Calculated properties

DFT-PBEsol gives monoclinic Au₄PO₄I (C2/m) a conventional cell volume of 336.3 Å³ and a number of formula units Z of 2.

r2SCAN+U gives cubic NaFeO₂ (Fd3̄m) a conventional cell volume (64 atoms) of 668.8 Å³.

PBE+D3(BJ) predicts that monoclinic LiO₈ (C2/m) has a conventional cell volume (18 atoms) of 187.7 Å³.

SevenNet-l3i5 (machine-learned potential) gives monoclinic V₈Cr₃W (C2/m) a conventional cell volume (Z = 2) of 314.4 Å³.